Calculated properties

MgAm2(BO3)2 (C2/m) / r2SCAN / saturation magnetic polarisation Js 1.30 T
Sc3TiSn2C2 (P3m1) / r2SCAN / formation energy per atom -0.8 eV/atom
K3Al2(PO4)3 (Pna2_1) / HSE06 / calculated bandgap energy 6.3 eV
HfZr2Rh2CuAl3 (Amm2) / r2SCAN / calculated bandgap energy 0.0 eV
PrHoSe3 (Cmcm) / r2SCAN+rVV10 / minimum holmium–selenium bond distance d_min 2.75 angstrom / minimum praseodymium–selenium bond distance d_min 2.93 angstrom
Y2GeO5 (Pnma), negative charge carriers (e⁻) / r2SCAN + spin-orbit coupling / S at carrier concentration 1e+18 cm⁻³ and T = 300 K -400 μV K⁻¹ / S at carrier concentration 1e+19 cm⁻³ and T = 300 K -209 μV K⁻¹ / S at carrier concentration 1e+20 cm⁻³ and T = 300 K -67 μV K⁻¹
Sr3CoSb2O9 (C2/m) / r2SCAN+U / minimum antimony–oxygen bond distance d_min 1.94 angstrom / minimum cobalt–oxygen bond distance d_min 2.07 angstrom / minimum strontium–oxygen bond distance d_min 2.52 angstrom
BeB2O4 (Pna2_1), (101)-oriented surface / r2SCAN / surface energy 1.4 J/m²